First-principles data

| Compound | Symmetry | Method | Result |
|---|---|---|---|
| Sn1 Sr3 Te4 | P4/mmm, tetragonal | r²SCAN+rVV10 | volume of the unit cell (Z = 1) 286.9 Å³ |
| Co1 P2 W1 | P63/mmc, hexagonal | SOGGA | volume of the unit cell (Z = 2) 101.8 Å³ |